First-principles data

* Ba3LaBi2O9 (space group P-3m1): r2SCAN meta-GGA σ_abs/V for a small spherical nanoparticle in water at λ = 400–700 nm 8.4 μm²/μm³, σ_abs/V for a small spherical nanoparticle in water at λ = 700–1350 nm 1.9 μm²/μm³
* Ta3WMo8 (space group P1): r2SCAN meta-GGA Drude plasma frequency 6.02 eV, root-mean-square Fermi velocity 7.19 ×10⁵ m/s, product of resistivity and mean free path 10.6 ×10⁻¹⁶ Ω m², ωp,min 5.55 eV, ωp,max 6.56 eV, product of bulk resistivity and mean free path (ρ0λ) along the optimal axis 9.36 ×10⁻¹⁶ Ω m²
* V2PtN (space group P6_3/mmc): r2SCAN meta-GGA average Bader volume of V 8.7 Å³, average Bader volume of Pt 19.7 Å³, average Bader volume of N 9.4 Å³
* NbAs(001) [I4_1md]/CuAl2(110) [I4/mcm] junction: r²SCAN+rVV10 shortest nearest-neighbour distance across the interface 2.59 angstrom
* PdSi3P2 (space group P1): r²SCAN + SOC (remark: The undoped crystal's own electrons and holes change the coefficient by 10 μV/K or more up to 10¹⁸ per cm³ at 300 K, up to 10¹⁹ at 600 K and up to 10²⁰ at 900 K, and the second set's often at heavier doping and lower temperature too. Those values, of which some even have their sign reversed, hang on the gap, and on giving electrons and holes the same relaxation time. r2SCAN usually makes a gap too narrow. HSE06 gives these bands a gap of 0.35 eV) intrinsic S(300 K) along the σ_max axis -56 uV/K, intrinsic S(600 K) along the σ_max axis -101 uV/K, intrinsic S(900 K) along the σ_max axis -116 uV/K, undoped Seebeck coefficient along the second-best conducting direction at 300 K -28 uV/K, undoped Seebeck coefficient along the second-best conducting direction at 600 K 62 uV/K, undoped Seebeck coefficient along the second-best conducting direction at 900 K 83 uV/K
* Ca2Bi (space group I4/mmm), (101) facet: r²SCAN+rVV10 surface energy 0.73 J m-2
* In2Al3P2Sb3 (space group R3m): DFT-LDA calculated band gap 0.00 eV
* ScCrO3 (space group Pnma): r²SCAN+U EFG tensor eigenvalue Vzz for Sc -4.77 ×10²¹ V/m², EFG asymmetry parameter η at the Sc site 0.71, abs(CQ) for Sc 25.3 MHz, highest NQR transition frequency for Sc 5.14 MHz, EFG tensor eigenvalue Vzz for Cr 1.94 ×10²¹ V/m², EFG asymmetry parameter η at the Cr site 0.70
* CsNa2CeBr6 (space group R3): r²SCAN+U nearest-neighbour bond length d(Na–Br) 2.92 angstrom, nearest-neighbour bond length d(Ce–Br) 2.93 angstrom, nearest-neighbour bond length d(Cs–Br) 3.52 angstrom
* BaTiP2 (space group C2/m): r2SCAN meta-GGA atomic volume 25.1 A^3/atom
* W4SeTe7 (space group Pm): r²SCAN+rVV10 shortest Te–X distance (X in the first shell) 2.719 angstrom, distance from tellurium to the furthest atom in its first coordination sphere 2.741 angstrom
* MoP4 (space group C2/c): r2SCAN meta-GGA bulk modulus B0 143 GPa